Crystal & Symmetry & Functional & Net magnetic moment [μB/formula unit] \\
\hline
zirconium tungsten oxide ZrW$_{2}$O$_{6}$ & P2$_{1}$/c, monoclinic & r²SCAN & 0.00 \\
gadolinium nickel silicide GdNiSi & P$\bar{6}$m2, hexagonal & GGA-PBE & 7.2 \\